Simulation summary

Q: What does r²SCAN give for Ti3Ru2Au (P4/mmm)?
A: The ρλ figure of merit for c-axis transport is 15.40 10⁻¹⁶ Ω m².

Task: estimate the r²SCAN result for YPd2As2 (P-3m1).
Answer: ρλ figure of merit for c-axis transport 14.63 10⁻¹⁶ Ω m²